Calculated properties

crystal & symmetry & theory & calculated band gap E$_g$ [eV] & measured \\
\hline
BN & F-43m & GW (G₀W₀@PBE) & 6.07 & band gap 6.4 eV (zincblende, 300 K, indirect) \\